Calculated properties

Compound & Symmetry & Case & experiment & Method & Remark & Result \\
\hline
Ag₂Ni(BO₃)₂ & C2/m, #12 & - & - & r2SCAN+U & - & largest sphere-integrated spin magnetic moment 1.78 μB \\
Nb₅Ge₂As & I4/mcm, #140 & - & - & r2SCAN & - & shear modulus 106 GPa; Young's modulus of elasticity 268 GPa; Poisson ratio 0.27; crystal density 8.50 g/cm^3; bulk modulus B 194 GPa; universal anisotropy index (5G_V/GR + KV/KR − 6) 0.06 \\
Na2Y2NpSe6 & C2/m & - & - & r2SCAN+rVV10 shifted to the HSE06 gap & - & calculated absorption onset relative to the band gap 0.16 eV; photon energy hν at the 10 per micron onset of direct absorption 3.00 eV; direct optical absorption coefficient α at λ = 589 nm 0.00 per μm; maximum theoretical PV efficiency for a 0.5-micrometer-thick absorber (direct absorption only) 9.9 % \\
Cd5Te4S & R3m & carriers: both & - & HSE06 & - & minimum vertical separation between the two highest valence bands near the VBM (HSE06) 0.15 eV; averaged effective mass of the heavier carrier type with the HSE06 hybrid functional 0.36 m0 \\
CrSnTe4 & Imma & - & - & r2SCAN+rVV10 & - & density of states at the Fermi level 0.42 per eV per atom \\
Sr₂Ti₆O₁₃ & C2/m, #12 & - & - & r2SCAN+U & - & maximum on-site magnetic moment 0.47 μB; saturation magnetization 0.00 T; energy gain of the FM state over the most stable alternative spin configuration -59 meV per magnetic atom \\
C14H19N3 & P21 & - & - & r2SCAN+rVV10 & - & b-axis hole effective mass 4.3 m0; a-axis hole effective mass 5.5 m0 \\
CoAg₆ & R3̄m, #166 & - & - & EAM (force field) & - & B0 111 GPa \\
Ta₄CN & C2/m, #12 & - & - & Eliashberg theory (on r2SCAN's linear response, with PBEsol's spin-orbit correction) & - & r2SCAN electronic specific heat coefficient γ, including any spin-orbit correction 8.07 mJ/(mol K²); anisotropic Migdal–Eliashberg critical temperature Tc (r²SCAN, SOC-corrected where applicable) 1.6 K; total EPC strength 0.49; superconducting critical temperature Tc from the isotropic Eliashberg equations 1.3 K; clean-limit λL (r2SCAN, SOC-corrected where applicable) 45 nm; coherence length ξ of the defect-free superconductor from r2SCAN, with any correction for spin-orbit interaction 430 nm \\
GeV₄Se₄S₄ & F4̄3m, #216 & - & - & r2SCAN with spin–orbit coupling & - & vanadium orbital moment m_orb for S ∥ a -0.021 μB; m_orb(V) for M ∥ b -0.029 μB \\
ilmenite-type ZnSiO₃ & R3̄, #148 & - & - & PBEsol+D3 & - & conduction-band effective mass 0.34 m0 \\
Mn₄N & Pm3̄m, #221 & - & - & PBEsol+DMFT & - & largest screened d-shell local moment in the paramagnetic phase 3.012 μB; instantaneous d-shell moment (maximum over sites) 3.365 μB \\
Pm-3m ErMg(100) on P21/c La2Si2O7(011) & - & - & - & r2SCAN+rVV10 with HSE06 band edges & this method failed a lab check: a barrier's change between two metals on one substrate; 4f levels left out & electron injection barrier 1.68 eV; hole injection barrier 5.27 eV \\
NiIr3O6 & P2/m & - & - & r2SCAN & - & nearest-neighbour Ir–O distance 1.86 angstrom; nearest-neighbour Ni–O distance 2.10 angstrom \\
Mg3WP4 & P-6m2 & - & - & r2SCAN+rVV10 & - & average volume per atom 17.2 Å3/atom \\
Pt₅HgP & P4/mmm, #123 & - & - & r2SCAN & - & ε2 at 0.5 eV excluding the intraband (Drude) term 61; ε2 at 0.75 eV excluding the intraband (Drude) term 60; ε2 at 1 eV excluding the intraband (Drude) term 55; ε2 at 1.25 eV excluding the intraband (Drude) term 30; ε2 at 1.5 eV excluding the intraband (Drude) term 28; ε2 at 2 eV excluding the intraband (Drude) term 30 \\
ordered In₄.₅Ga₀.₅Bi & P4/mmm, #123 & - & - & r2SCAN & metallic, and in good metals electrons carry most of the heat & Pugh's ductility index (B/G) 9.49; P-wave velocity VP 2.46 km/s; shear wave velocity 0.75 km/s; mean sound velocity vm 0.85 km/s; T_Debye 84 K; κL,min 0.24 W m-1 K-1 \\
(311) Sr₆Mg₂₃Bi surface & Fm3̄m, #225 & - & - & r2SCAN & - & surface energy per unit area 0.70 J m-2 \\
YbTl₃ & Pm3̄m, #221 & - & - & r2SCAN & - & elastic constant C11 54.8 GPa; elastic constant C12 33.4 GPa; elastic constant C44 20.7 GPa \\
Cs₂UTa₃O₁₂ & R3̄m, #166 & - & - & HSE06 & - & calculated bandgap energy 0.06 eV \\
LaRh₂Zn₂ & I4/mmm, #139 & - & - & r2SCAN & - & volume-normalised absorption cross-section of a small spherical particle in water over 400–700 nm 16 μm²/μm³; volume-normalised absorption cross-section of a small spherical particle in water over 700–1350 nm 4.8 μm²/μm³ \\
HfAs₈O₁₈ & C2/c, #15 & Cl(O) center, 8f (0.2, 0.44, 0.56) & - & DD-RSH-CAM & - & (−/+) thermodynamic transition level above the valence band edge 3.56 eV; (−/+) thermodynamic transition level below the conduction band edge 3.26 eV \\
Pd₇AgGe₂ & I4/mmm, #139 & - & - & r2SCAN & - & electron occupation of the 4p subshell per germanium atom 2.6; centroid of the occupied Ge 4p PDOS (EF = 0) -4.38 eV \\
In₂VCl₅ & Imm2, #44 & - & - & r2SCAN+U+rVV10 shifted to the HSE06 gap & - & refractive index along the a axis at 589 nm 2.05; nb(589 nm) 2.08; RI at 589 nm (along c) 2.04 \\
Mn₁₃Cr₃O₃₂ & C2/m, #12 & - & - & r2SCAN+U & - & spin splitting between the valence band edges 0.76 eV; opposite-spin conduction band edge above the CBM 1.27 eV \\
TiPd3Sn & Cmcm & - & - & r2SCAN & - & ε2 at 0.5 eV excluding the intraband (Drude) term 30; ε2 at 0.75 eV excluding the intraband (Drude) term 29; ε2 at 1 eV excluding the intraband (Drude) term 28; ε2 at 1.25 eV excluding the intraband (Drude) term 21; ε2 at 1.5 eV excluding the intraband (Drude) term 26; ε2 at 2 eV excluding the intraband (Drude) term 20 \\
ScCuAg & P4/mmm, #123 & - & - & r2SCAN & - & average QTAIM charge of Sc 1.56 e; average QTAIM charge of Cu -0.67 e; average QTAIM charge of Ag -0.89 e \\
CsLiPuCl₅ & C2/c, #15 & - & - & r2SCAN+U & - & average QTAIM charge of Cs 0.89 e; average QTAIM charge of Li 0.91 e; average QTAIM charge of Pu 2.08 e; average QTAIM charge of Cl -0.78 e \\
PtSnSe & Pca2₁, #29 & valence-band holes & - & HSE06 with spin–orbit coupling & - & S at carrier concentration 1e+18 cm⁻³ and T = 300 K 540 μV/K; S at carrier concentration 1e+19 cm⁻³ and T = 300 K 347 μV/K; S at carrier concentration 1e+20 cm⁻³ and T = 300 K 178 μV/K; S at carrier concentration 1e+21 cm⁻³ and T = 300 K 56 μV/K \\
HfRh2Si2 & I4/mmm & - & - & r2SCAN & - & resistivity–mean free path product along the worst axis 17.2 ×10⁻¹⁶ Ω m² \\
cubic Na₃Sb & - & +0.5% [001] uniaxial strain & Na3Sb (hexagonal, P63/mmc): band gap = 1.1 eV (n-type photocathode) & r2SCAN & - & calculated lowest direct bandgap 1.196 eV \\
MgMn₂O₄ & I4₁/amd, #141 & interchange of one Mg atom and one Mn atom, charge: 0 & - & r2SCAN+U & - & close anti-site pair energy 0.76 eV \\